DFT results

Sb2Se3 (space group C2/m) by r²SCAN+D3(BJ) => unit cell volume (20 atoms) 559.2 Å³
TiNiGe (space group P-6m2) by r²SCAN+rVV10 => unit cell volume (3 atoms) 40.62 Å³, volume per atom 13.54 Å³
R-Nb2O5 by rVV10 => unit cell volume (Z = 2) 201.8 Å³
orthorhombic Ga1 Pa1 Pt1 (space group #62) by r²SCAN => unit-cell volume (Z = 4) 235.3 Å³
BaSrCu2 (space group R3m) by r²SCAN+rVV10 => volume of the conventional unit cell (hexagonal axes) 391.3 Å³, number of formula units Z 3
cubic Ba1 Np1 O3 (space group #221) by TM => volume of the unit cell 84.70 Å³, number of atoms in the cell 5, volume per atom 16.94 Å³
cubic As1 Ir1 Te1 (space group #198) by r²SCAN+rVV10 => unit cell volume 236.6 Å³, number of formula units Z 4
orthorhombic ordered CuSn0.5Si0.5P2 (space group #39) by r²SCAN => unit cell volume (32 atoms) 616.8 Å³, volume per atom 19.28 Å³
triclinic In1 Li2 S1 Sc1 Se3 (space group #1) by PET-OMat-S (machine-learned potential) => unit-cell volume 208.4 Å³, number of atoms in the cell 8
orthorhombic Ca4 Ga3 Ge1 (space group #25) by r²SCAN => unit cell volume 207.1 Å³, number of formula units Z 1
zircon DyVO4 by GGA-PBE => volume of the unit cell (Z = 4) 326.4 Å³
BaSr2Y (space group P4/mmm) by MACE-MPA-0 (machine-learned potential) => unit-cell volume 196.6 Å³, number of atoms in the cell 4
rhombohedral Ge2 Hf2 Ni1 Pt1 (space group #160) by MACE-MPA-0 (machine-learned potential) => unit cell volume (hexagonal axes) 327.9 Å³, number of formula units Z 3, volume per atom 18.22 Å³
monoclinic Li1 O2 (space group #14) by PET-MAD-S 1.6 (machine-learned potential) => conventional cell volume 116.5 Å³, number of formula units Z 4
BaSrTl4S4 (space group P2/m) by DFT-LDA => unit cell volume 282.2 Å³, number of formula units Z 1
CdSiP2 chalcopyrite by GGA-PBE => volume of the conventional unit cell 346.7 Å³, number of atoms in the cell 16